Calculated properties

Q: What does DFT (r2SCAN) give for D019 ZrNi3 (space group P63/mmc)?
A: The isochoric heat capacity (50 K) is 17.2 J/(mol K), the isochoric heat capacity (100 K) is 55.6 J/(mol K), the isochoric heat capacity (200 K) is 84.8 J/(mol K), the isochoric heat capacity (298 K) is 92.8 J/(mol K), the isochoric heat capacity (600 K) is 98.0 J/(mol K) and the isochoric heat capacity (1000 K) is 99.2 J/(mol K).

Q: What does r2SCAN+DMFT at 600 K with a fixed double counting give for ZrFe4Al8 (space group #139) (double counting: fixed, bands: r2scan, kelvin: 600)?
A: The magnetic ions' share of the states at the poorer edge of the gap by DMFT, taken as 0 if there is no gap or a wide band sets it is 0.00 % and the electronic heat capacity coefficient by DMFT is 133 mJ/(mol K²).

Task: estimate the PET-OMAD-S (machine-learned potential) result for AuPO4 (space group #15) (remark: doubtful: it relaxed to a cell whose proportions differ from the given one's by over 8%).
Answer: lowest optical phonon at the zone centre (negative if imaginary) 92.91 cm⁻¹, mean linear thermal expansion coefficient at 300 K 0.216 10⁻⁶/K, mean Grüneisen parameter at 300 K 0.007, heat capacity at constant pressure at 300 K 100.08 J/(mol K) and entropy at 298.15 K 110.76 J/(mol K)

Q: What does PBEsol+DMFT give for Ta3Mo (space group #129)?
A: The electronic heat capacity coefficient γ is 11.420 mJ/(mol K²).

Task: estimate the DFT (r2SCAN) result for Ag2GeAsSe4 (space group #1).
Answer: energy above hull 82 meV/atom, cohesive energy 2.96 eV/atom, states at Fermi level 0.50 per eV per atom, unenhanced Sommerfeld coefficient 9.44 mJ/(mol K²) and density 6.23 g/cm³

Q: What does DFT (r2SCAN) give for BaEu2ZnO5 (space group #62)?
A: The isochoric heat capacity (50 K) is 45.0 J/(mol K), the isochoric heat capacity (100 K) is 103.5 J/(mol K), the isochoric heat capacity (200 K) is 168.3 J/(mol K), the isochoric heat capacity (298 K) is 194.4 J/(mol K), the isochoric heat capacity (600 K) is 216.0 J/(mol K) and the isochoric heat capacity (1000 K) is 221.4 J/(mol K).

Task: estimate the DFT (r2SCAN) result for Hf2Mn17 (space group #1).
Answer: energy above hull 107 meV/atom, cohesive energy 3.51 eV/atom, states at Fermi level 0.59 per eV per atom, unenhanced Sommerfeld coefficient 26.6 mJ/(mol K²), density 7.69 g/cm³ and formation energy with spin-orbit coupling 0.047 eV/atom

Q: What does PBEsol+DMFT give for the (110) surface of Ti3Ru (space group Fm-3m) (8.8 Å film)?
A: The electronic heat capacity coefficient γ is 29.564 mJ/(mol K²).

Task: estimate the PBEsol+DMFT result for BaPbHfNbO6 (space group #216).
Answer: electronic heat capacity coefficient γ 12.82 mJ/(mol K²)

Task: estimate the DFT (r2SCAN) result for MnPdZn2 (space group I4/mmm).
Answer: energy above hull 0.0 meV/atom, cohesive energy 2.94 eV/atom, states at Fermi level 0.32 per eV per atom, unenhanced Sommerfeld coefficient 3.04 mJ/(mol K²) and density 8.54 g/cm³

Q: What does r2SCAN+rVV10 give for Cs3Ru2As3 (space group #11)?
A: The energy above hull is 0.0 meV/atom, the cohesive energy is 3.62 eV/atom, the states at Fermi level is 0.64 per eV per atom, the unenhanced Sommerfeld coefficient is 12.08 mJ/(mol K²) and the density is 5.91 g/cm³.

Q: What does DFT (r2SCAN) give for La5CoIn (space group #123)?
A: The energy above hull is 64 meV/atom, the cohesive energy is 4.02 eV/atom, the states at Fermi level is 1.18 per eV per atom, the unenhanced Sommerfeld coefficient is 19.46 mJ/(mol K²) and the density is 6.77 g/cm³.